Computed values

Compound  Symmetry  Theory  Energy above hull [meV/atom]  Cohesive energy [eV/atom]  States at Fermi level [per eV per atom]  Unenhanced Sommerfeld coefficient [mJ/(mol K²)]  Density [g/cm³]
Rh6CoV3  #11  DFT (r2SCAN)  37  5.49  0.77  18.1  10.37